{"compound": "AlCo2Si3", "space_group": "P-4m2, no. 115", "method": "PBEsol", "electron-phonon resistivity at room temperature along the direction of highest conductivity [μΩ cm]": 16.20, "ratio of the largest to the smallest principal resistivity": 1.48, "phonon-limited electrical resistivity at 77 K from the Ziman formula [μΩ cm]": 2.16, "phonon-limited temperature coefficient of resistivity α (300 K) [% per K]": 0.39, "Drude scattering time τ at room temperature [fs]": 8.1, "ħω_p (PBEsol) [eV]": 5.75}
{"compound": "FeB-type NiY", "method": "PBEsol", "electron-phonon resistivity at room temperature along the direction of highest conductivity [μΩ cm]": 28.43, "ratio of the largest to the smallest principal resistivity": 1.89, "phonon-limited electrical resistivity at 77 K from the Ziman formula [μΩ cm]": 6.60, "phonon-limited temperature coefficient of resistivity α (300 K) [% per K]": 0.35, "Drude scattering time τ at room temperature [fs]": 10.5, "ħω_p (PBEsol) [eV]": 3.61}
{"compound": "PdLiH", "space_group": "P4/mmm, no. 123", "method": "r2SCAN", "electron-phonon resistivity at room temperature along the direction of highest conductivity [μΩ cm]": 2.75, "ratio of the largest to the smallest principal resistivity": 1.71, "ρ_ph(77 K) from Ziman's formula with r2SCAN [μΩ cm]": 0.36, "temperature coefficient of the phonon-limited resistivity at room temperature in r2SCAN [% per K]": 0.537, "Drude momentum relaxation time at room temperature calculated with r²SCAN [fs]": 28.1, "plasma energy ħω_p (r2SCAN) [eV]": 6.76}
{"compound": "Ni2PtGa3", "space_group": "Cmmm", "method": "PBEsol", "electron-phonon resistivity at room temperature along the direction of highest conductivity [μΩ cm]": 3.31, "ratio of the largest to the smallest principal resistivity": 10.07, "square-wire resistivity ρ (w = 8 nm, T = 300 K) [μΩ cm]": 7.2}
{"compound": "delta-SnAu", "method": "r2SCAN", "electron-phonon resistivity at room temperature along the direction of highest conductivity [μΩ cm]": 10.84, "ratio of the largest to the smallest principal resistivity": 1.38, "ρ_ph(77 K) from Ziman's formula with r2SCAN [μΩ cm]": 2.71, "temperature coefficient of the phonon-limited resistivity at room temperature in r2SCAN [% per K]": 0.34, "Drude momentum relaxation time at room temperature calculated with r²SCAN [fs]": 7.4, "plasma energy ħω_p (r2SCAN) [eV]": 7.45}
{"compound": "Ag2Li", "space_group": "I4/mmm, no. 139", "method": "r2SCAN", "electron-phonon resistivity at room temperature along the direction of highest conductivity [μΩ cm]": 3.67, "ratio of the largest to the smallest principal resistivity": 1.90, "ρ_ph(77 K) from Ziman's formula with r2SCAN [μΩ cm]": 0.74, "temperature coefficient of the phonon-limited resistivity at room temperature in r2SCAN [% per K]": 0.369, "Drude momentum relaxation time at room temperature calculated with r²SCAN [fs]": 18.2, "plasma energy ħω_p (r2SCAN) [eV]": 7.86}
{"compound": "NaPd3H2", "space_group": "P4/mmm", "method": "r2SCAN", "electron-phonon resistivity at room temperature along the direction of highest conductivity [μΩ cm]": 14.27, "ratio of the largest to the smallest principal resistivity": 2.74, "ρ_ph(77 K) from Ziman's formula with r2SCAN [μΩ cm]": 1.41, "temperature coefficient of the phonon-limited resistivity at room temperature in r2SCAN [% per K]": 0.47, "Drude momentum relaxation time at room temperature calculated with r²SCAN [fs]": 10.0, "plasma energy ħω_p (r2SCAN) [eV]": 5.20}
{"compound": "Cu4KRbSi2", "space_group": "R-3m, no. 166", "method": "r2SCAN", "electron-phonon resistivity at room temperature along the direction of highest conductivity [μΩ cm]": 13.29, "ratio of the largest to the smallest principal resistivity": 86.46, "ρ_ph(77 K) from Ziman's formula with r2SCAN [μΩ cm]": 3.82, "temperature coefficient of the phonon-limited resistivity at room temperature in r2SCAN [% per K]": 0.35, "Drude momentum relaxation time at room temperature calculated with r²SCAN [fs]": 9.3, "plasma energy ħω_p (r2SCAN) [eV]": 5.15}
{"compound": "PdAu2Hg", "space_group": "P4/mmm", "method": "r2SCAN", "electron-phonon resistivity at room temperature along the direction of highest conductivity [μΩ cm]": 4.78, "ratio of the largest to the smallest principal resistivity": 2.59, "ρ_ph(77 K) from Ziman's formula with r2SCAN [μΩ cm]": 1.29, "temperature coefficient of the phonon-limited resistivity at room temperature in r2SCAN [% per K]": 0.342, "Drude momentum relaxation time at room temperature calculated with r²SCAN [fs]": 24.4, "plasma energy ħω_p (r2SCAN) [eV]": 5.77}
{"compound": "ZnBe3CuPt", "space_group": "R3m, no. 160", "method": "PBEsol", "electron-phonon resistivity at room temperature along the direction of highest conductivity [μΩ cm]": 11.91, "ratio of the largest to the smallest principal resistivity": 1.17, "phonon-limited electrical resistivity at 77 K from the Ziman formula [μΩ cm]": 1.42, "phonon-limited temperature coefficient of resistivity α (300 K) [% per K]": 0.42, "Drude scattering time τ at room temperature [fs]": 10.9, "ħω_p (PBEsol) [eV]": 6.00}
{"compound": "ZnAuK", "space_group": "P4/nmm, no. 129", "method": "PBEsol", "electron-phonon resistivity at room temperature along the direction of highest conductivity [μΩ cm]": 15.14, "ratio of the largest to the smallest principal resistivity": 10.20, "square-wire resistivity ρ (w = 8 nm, T = 300 K) [μΩ cm]": 26.7}